r2SCAN gives β-Na2S2 (at 300 K) a median MFP of heat-carrying phonons of 6.2 nm, a median velocity of the phonons responsible for heat conduction of 2.5 km s⁻¹ and a median lifetime of heat-carrying phonons of 2.6 ps.

r2SCAN gives MoCa3N4 in Pmn2_1, orthorhombic (at 600 K) a median MFP of heat-carrying phonons of 21 nm, a median velocity of the phonons responsible for heat conduction of 3.7 km s⁻¹ and a median lifetime of heat-carrying phonons of 6.1 ps.

r2SCAN+U gives Nd2NiMnO6 in P21/c (at 300 K) a median MFP of heat-carrying phonons of 75 nm, a median velocity of the phonons responsible for heat conduction of 3.1 km s⁻¹ and a median lifetime of heat-carrying phonons of 18 ps.

r2SCAN predicts that Zn2SeS in P3m1 (at 600 K) has a median MFP of heat-carrying phonons of 110 nm, a median velocity of the phonons responsible for heat conduction of 2.4 km s⁻¹ and a median lifetime of heat-carrying phonons of 34 ps.

r2SCAN+U predicts that MnP2O7 in P2_1, monoclinic (at 600 K) has a median MFP of heat-carrying phonons of 8.6 nm, a median velocity of the phonons responsible for heat conduction of 3.4 km s⁻¹ and a median lifetime of heat-carrying phonons of 2.2 ps.

r2SCAN+U predicts that FeLuBa2O6 in Fm-3m, cubic (at 600 K) has a median MFP of heat-carrying phonons of 25 nm, a median velocity of the phonons responsible for heat conduction of 2.9 km s⁻¹ and a median lifetime of heat-carrying phonons of 7.0 ps.

r2SCAN gives IrRuMgO6 in P-31c, trigonal (at 300 K) a median MFP of heat-carrying phonons of 110 nm, a median velocity of the phonons responsible for heat conduction of 3.8 km s⁻¹ and a median lifetime of heat-carrying phonons of 25 ps.

r2SCAN predicts that CuSr2O2Br in R-3m, rhombohedral (at 600 K) has a median MFP of heat-carrying phonons of 9.1 nm, a median velocity of the phonons responsible for heat conduction of 2.0 km s⁻¹ and a median lifetime of heat-carrying phonons of 4.3 ps.

r2SCAN+rVV10 gives Ga2CaBa2P4 in C2/m, monoclinic (at 300 K) a median MFP of heat-carrying phonons of 30 nm, a median velocity of the phonons responsible for heat conduction of 2.3 km s⁻¹ and a median lifetime of heat-carrying phonons of 12 ps.

r2SCAN gives NbO2 in P-1, triclinic (at 600 K) a median MFP of heat-carrying phonons of 13 nm, a median velocity of the phonons responsible for heat conduction of 3.3 km s⁻¹ and a median lifetime of heat-carrying phonons of 3.4 ps.

r2SCAN+U gives CoCuYBaO5 in P4mm, tetragonal (at 300 K) a median MFP of heat-carrying phonons of 16 nm, a median velocity of the phonons responsible for heat conduction of 2.8 km s⁻¹ and a median lifetime of heat-carrying phonons of 6.1 ps.

r2SCAN predicts that MgBe2N2 in P-3m1 (at 600 K) has a median MFP of heat-carrying phonons of 9.0 nm, a median velocity of the phonons responsible for heat conduction of 6.3 km s⁻¹ and a median lifetime of heat-carrying phonons of 1.5 ps.

r2SCAN predicts that NaP in P2_12_12_1, orthorhombic (at 300 K) has a median MFP of heat-carrying phonons of 5.9 nm, a median velocity of the phonons responsible for heat conduction of 2.1 km s⁻¹ and a median lifetime of heat-carrying phonons of 2.8 ps.

r2SCAN+rVV10 predicts that Sr3Ca3As4P2 in P-62m (at 300 K) has a median MFP of heat-carrying phonons of 38 nm, a median velocity of the phonons responsible for heat conduction of 2.7 km s⁻¹ and a median lifetime of heat-carrying phonons of 13 ps.

r2SCAN+U gives V2NiTe2O10 in P-1, triclinic (at 600 K) a median MFP of heat-carrying phonons of 8.8 nm, a median velocity of the phonons responsible for heat conduction of 2.8 km s⁻¹ and a median lifetime of heat-carrying phonons of 3.2 ps.

r2SCAN+U predicts that double perovskite NbCoSr2O6 in Fm-3m, cubic (at 300 K) has a median MFP of heat-carrying phonons of 7.6 nm, a median velocity of the phonons responsible for heat conduction of 3.7 km s⁻¹ and a median lifetime of heat-carrying phonons of 2.1 ps.